| compound | space group | theory | result |
|---|---|---|---|
| Au6LiAg | Cmmm | PET-OMat-S (machine-learned potential) | cell volume 278.6 Å³; number of atoms in the cell 16; volume per atom 17.41 Å³ |
| orthorhombic AcYS3 | Pnma, no. 62 | r2SCAN+rVV10 | cell volume 524.2 Å³; number of atoms in the cell 20; volume per atom 26.21 Å³ |
| orthorhombic Ca4TeSeF4 | Cmmm, no. 65 | GGA-PBEsol | cell volume (20 atoms) 362.5 Å³ |
| orthorhombic CrPdO4 | Cmmm, no. 65 | r²SCAN | cell volume (Z = 2) 120.7 Å³ |
| orthorhombic AlNi4Ce | Cmmm, no. 65 | GGA-PBE | cell volume (Z = 2) 173.2 Å³ |
| orthorhombic Ga2ZnGeN4 | Pmm2, no. 25 | GGA-PBEsol | cell volume (Z = 1) 91.39 Å³; volume per atom 11.42 Å³ |
| A-type Pr2O3 | P-3m1 | r2SCAN+rVV10 | cell volume (5 atoms) 78.85 Å³ |
| monoclinic Sn2ZnMgAs4 | Pc, no. 7 | r²SCAN | cell volume 423.6 Å³; number of formula units Z 2 |
| Ru4Co2NiAl7 | C2/m | PET-OMat-S (machine-learned potential) | cell volume 358.7 Å³; number of atoms in the cell 28 |
| Hg2SSe | P3m1 | GGA-PBEsol | cell volume (4 atoms) 109.1 Å³ |
| CrRu8 | I4/mmm | GGA-PBEsol | cell volume (18 atoms) 237.3 Å³ |
| AlSe | I4/mmm | r²SCAN | cell volume 160.6 Å³; number of atoms in the cell 8 |